DFT results

- tetragonal MgGeSb2 (I-42d): DFT (r2SCAN) volume 31.4 Å³/atom
- orthorhombic AuSbSe (Pca2_1): r²SCAN+rVV10 shifted to the HSE06 gap calculated onset above band gap 0.29 eV, onset of direct absorption at 10 per μm 1.45 eV, direct absorption at 589 nm 52 per μm, efficiency of an ideal solar cell 0.5 μm thick by direct absorption 15.5 %
- trigonal SbB2O4F (P3_2), hole carriers: r²SCAN with spin–orbit coupling Seebeck coefficient at 300 K (doping 1e+18 per cm³) 668 μV/K, Seebeck coefficient at 300 K (doping 1e+19 per cm³) 470 μV/K, Seebeck coefficient at 300 K (doping 1e+20 per cm³) 274 μV/K, Seebeck coefficient at 300 K (doping 1e+21 per cm³) 102 μV/K
- orthorhombic Ba4As2Se (Pnma): DFT (r2SCAN) volume 38.5 Å³/atom